First-principles data

With r2SCAN, we obtain for CSi3 [P-4m2] a unit cell volume (Z = 1) of 58.73 Å³.

With vdW-DF3-opt2, we obtain for BaAgIn6 [P4/mmm] a volume of the conventional unit cell of 222.7 Å³ and a number of atoms in the cell of 8.

With SOGGA11, we obtain for Zr5Al intermetallic [Cmmm] a unit cell volume of 265.4 Å³, a number of atoms in the cell of 12 and a volume per atom of 22.12 Å³.

With TM, we obtain for Ta3NbW2C3 (tantalum niobium tungsten carbide) [P3m1] a volume of the unit cell (9 atoms) of 119.6 Å³.

With PBEsol, we obtain for CdPb2SnTe3S [Pm] a volume of the unit cell of 235.8 Å³, a number of atoms in the cell of 8 and a volume per atom of 29.48 Å³.

Calculations on SnGeSe2 [Cm] with PBE yield a unit cell volume of 207.2 Å³ and a number of formula units Z of 2.

With r2SCAN, we obtain for CaAu2Si2 (calcium gold silicide) [P4/nmm] a cell volume V (Z = 2) of 189.8 Å³.

Calculations on Cs2CdGeTe4 [I-42m] with r2SCAN+rVV10 yield a unit cell volume (Z = 2) of 604.6 Å³ and a volume per atom of 37.79 Å³.